DFT results

1. SnPb2O4 in P1: DFT-LDA mixing energy relative to Sn3O4 and Pb3O4 in the P21/c structure -45.23 meV/atom